DFT results

We ran r²SCAN+rVV10 on Gd$_{2}$SnO$_{4}$ [Immm] and found that its calculated bandgap energy is 0.43 eV.